Formula  Symmetry  Functional  Result
alpha-SnO  P4/nmm  LDA  unit cell volume (Z = 2) 67.71 Å³
intermetallic TiAl2  Cmmm, orthorhombic  PBEsol  unit cell volume (12 atoms) 186.8 Å³
TiRh2Al3  P4/mmm  HSE06  unit cell volume (Z = 1) 84.48 Å³
intermetallic YMg11Zn  C2/m, monoclinic  r2SCAN  unit cell volume (26 atoms) 585.8 Å³